Computed values

At the DFT (r2SCAN) level, NaScNb(PO4)3 (space group R3c) shows a hull distance of 7 meV/atom, an energy of cohesion of 5.87 eV per atom and a density of 3.02 g/cm³.
According to DFT (r2SCAN), KErMo2O8 (space group Pbcn) has an enthalpy of formation of -2.65 eV per atom.
At the PET-OMat-S (machine-learned potential) level, Ti6HfNb2In3 (space group Cmmm) shows a cell volume per atom of 18.9 Å³ per atom.
At the SevenNet-l3i5 (machine-learned potential) level, InAl4N2P3 (space group R3m) (+3% biaxial strain in the (10-10) plane) shows a minimum optical phonon frequency ω_min at the Γ point (imaginary modes negative) of -84.25 cm^-1.
According to r²SCAN+rVV10, La6As2PS3 (space group C2/m) has a DOS at the Fermi level of 0.36 per eV per atom.
According to DFT (r2SCAN), Sr2Zn (space group Pnma) has a mean Bader basin volume V_Bader of Sr of 27.1 Å³ and a mean Bader basin volume V_Bader of Zn of 58.0 Å³.
At the r²SCAN+U level, the (-111) surface of LiCrF6 (space group R-3) shows an E_surf of 0.12 J m⁻².
According to the learned potential PET-MAD, at its own relaxed structure and not DFT's, Ge5C2F2 (space group P-3m1) has a volume after relaxation with a machine learning potential of 17.40 Å³ per atom, a MLIP formation energy (MLIP-relaxed structures) of -0.010 eV per atom and a machine-learned force field energy above the hull of competing phases at MLFF-optimised geometries of 720 meV/atom.
At the r²SCAN with HSE06 band edges level, the TiRu/GaN(000-1) interface (remark: this method failed its lab check) shows an n-type SBH of 1.34 eV and a p-type SBH of 1.82 eV.
According to vdW-DF2, SrRu2Si2 (space group I4/mmm) has a density of electronic states g(E) within roughly 0.4 eV on either side of the Fermi level of 0.433 states/eV per atom.
At the DFT (r2SCAN) level, a thin film exposing the (110) face of Zr3Ti2Zn (film thickness ~9 Å) shows a vacuum work function of 3.98 eV.
At the r²SCAN+U level, Y3NiO6 (space group P-1) shows a maximum atomic magnetic moment μ_max of 0.94 Bohr magnetons, a μ_0M_s of 0.00 T and a min(E_non-FM) − E_FM of -1 meV per magnetic atom.
According to DFT (r2SCAN), Hf4GeSe5 (space group C2/m) has a plasma energy of 3.22 eV, an RMS Fermi velocity of 5.49 ×10⁵ m/s, a bulk resistivity × electron mean free path of 27.8 ×10⁻¹⁶ Ω m², a minimum plasma energy ħω_p of 1.94 eV, a maximum plasma frequency of 3.96 eV and a resistivity scaling figure of merit ρλ for the best axis of 18.7 ×10⁻¹⁶ Ω m².
According to DFT (r2SCAN), Y2RuRh (space group Fm-3m) has an unscreened Drude plasma frequency ħω_p of 5.94 eV, a ħω of the lowest plasmon of 10.60 eV, a plasmonic quality factor −ε_1/ε_2 at 633 nm of 0.48, a total solar absorptance of an opaque surface of 40 %, a luminous transmittance of a 10 nm thick film of 43 % and an average interband ε₂ between 800 and 2500 nm of 27.
At the DFT (r2SCAN) level, Ru6CoAl (space group Pm-3) (remark: doubtful) shows a magnetization M of 0.69 μB/atom.
According to r²SCAN+U+rVV10, AgNiCl4 (space group P2/m) has an electron band mass of 1.90 m_e.